When wurtzite BeTe is calculated with LDA, the unit cell volume is 85.79 Å³ and the number of atoms in the cell is 4.

We ran r²SCAN on ZrCoAs (F-43m) and found that its unit cell volume (Z = 4) is 195.5 Å³ and its volume per atom is 16.29 Å³.

We ran PET-OMAD-S (machine-learned potential) on triclinic Ca4GeTe3Se2 (P1) and found that its unit cell volume is 283.5 Å³, its number of formula units Z is 1 and its volume per atom is 28.35 Å³.

We ran r²SCAN on AuAlS2 (R3m) and found that its unit cell volume (hexagonal axes, 12 atoms) is 219.1 Å³.